Computed values

Compound, Symmetry, Method, Result
CsOsH₂Br₈, #2, r2SCAN+rVV10, centroid of the Cs-projected phonon DOS 49 1/cm; centroid of the Os-projected phonon DOS 132 1/cm; centroid of the H-projected phonon DOS 976 1/cm; centroid of the Br-projected phonon DOS 105 1/cm
Rb2Zn(H2P2O7)2·2H2O, P-1, r²SCAN, centroid of the Rb-projected phonon DOS 71 1/cm; centroid of the Zn-projected phonon DOS 167 1/cm; centroid of the H-projected phonon DOS 1628 1/cm; centroid of the P-projected phonon DOS 633 1/cm; centroid of the O-projected phonon DOS 494 1/cm
GeSe₂, #72, r2SCAN+rVV10, centroid of the Ge-projected phonon DOS 202 1/cm; centroid of the Se-projected phonon DOS 137 1/cm
Zn₃MnTe₄, #215, r2SCAN+rVV10, centroid of the Zn-projected phonon DOS 136 1/cm; centroid of the Mn-projected phonon DOS 163 1/cm; centroid of the Te-projected phonon DOS 112 1/cm
AgCuPS4, I-4, r²SCAN, centroid of the Ag-projected phonon DOS 77 1/cm; centroid of the Cu-projected phonon DOS 131 1/cm; centroid of the P-projected phonon DOS 379 1/cm; centroid of the S-projected phonon DOS 248 1/cm
Li₄BiRhO₆, #5, r²SCAN, centroid of the Li-projected phonon DOS 308 1/cm; centroid of the Bi-projected phonon DOS 149 1/cm; centroid of the Rh-projected phonon DOS 265 1/cm; centroid of the O-projected phonon DOS 404 1/cm
Bi2ZnFeO6, R3, r2SCAN+U, centroid of the Bi-projected phonon DOS 105 1/cm; centroid of the Zn-projected phonon DOS 164 1/cm; centroid of the Fe-projected phonon DOS 241 1/cm; centroid of the O-projected phonon DOS 356 1/cm
ScIr3Si7, R-3c, r²SCAN, phonon band center 261 1/cm; Debye temperature from the mean lattice vibrational frequency 501 K; maximum phonon gap 47 1/cm; zero-point vibrational energy 48.6 meV atom⁻¹; cV(298 K) 0.289 J g⁻¹ K⁻¹
Ba₂Cu(BO₃)₂, #12, r²SCAN, centroid of the Ba-projected phonon DOS 104 1/cm; centroid of the Cu-projected phonon DOS 216 1/cm; centroid of the B-projected phonon DOS 878 1/cm; centroid of the O-projected phonon DOS 456 1/cm
vlodavetsite (Ca₂Al(SO₄)₂ClF₂·4H₂O), -, r²SCAN, centroid of the Ca-projected phonon DOS 217 1/cm; centroid of the Al-projected phonon DOS 435 1/cm; centroid of the H-projected phonon DOS 1694 1/cm; centroid of the S-projected phonon DOS 682 1/cm; centroid of the Cl-projected phonon DOS 140 1/cm; centroid of the O-projected phonon DOS 486 1/cm
Ba₂CuO₂Br, #166, r2SCAN+rVV10, centroid of the Ba-projected phonon DOS 97 1/cm; centroid of the Cu-projected phonon DOS 172 1/cm; centroid of the O-projected phonon DOS 368 1/cm; centroid of the Br-projected phonon DOS 88 1/cm
Ba₂FeTaO₆, #225, r2SCAN+U, centroid of the Ba-projected phonon DOS 116 1/cm; centroid of the Fe-projected phonon DOS 226 1/cm; centroid of the Ta-projected phonon DOS 180 1/cm; centroid of the O-projected phonon DOS 392 1/cm
Rb₂GeSi₃O₉, #176, r²SCAN, centroid of the Rb-projected phonon DOS 92 1/cm; centroid of the Ge-projected phonon DOS 285 1/cm; centroid of the Si-projected phonon DOS 597 1/cm; centroid of the O-projected phonon DOS 515 1/cm
KGeH, #11, r2SCAN+rVV10, centroid of the K-projected phonon DOS 112 1/cm; centroid of the Ge-projected phonon DOS 134 1/cm; centroid of the H-projected phonon DOS 1049 1/cm
La6MoO12, R-3, r²SCAN, centroid of the La-projected phonon DOS 138 1/cm; centroid of the Mo-projected phonon DOS 239 1/cm; centroid of the O-projected phonon DOS 361 1/cm
CoPtIrO₆, #163, r2SCAN+U, phonon band center 380 1/cm; Debye temperature from the mean lattice vibrational frequency 728 K; maximum phonon gap 100 1/cm; zero-point vibrational energy 70.6 meV atom⁻¹; cV(298 K) 0.306 J g⁻¹ K⁻¹
CsGdCdTe3, Cmcm, r2SCAN+rVV10, centroid of the Cs-projected phonon DOS 53 1/cm; centroid of the Gd-projected phonon DOS 90 1/cm; centroid of the Cd-projected phonon DOS 99 1/cm; centroid of the Te-projected phonon DOS 96 1/cm
Na₅GeP₃, #14, r²SCAN, centroid of the Na-projected phonon DOS 152 1/cm; centroid of the Ge-projected phonon DOS 178 1/cm; centroid of the P-projected phonon DOS 219 1/cm
MgTiF₆, #148, r²SCAN, centroid of the Mg-projected phonon DOS 338 1/cm; centroid of the Ti-projected phonon DOS 375 1/cm; centroid of the F-projected phonon DOS 303 1/cm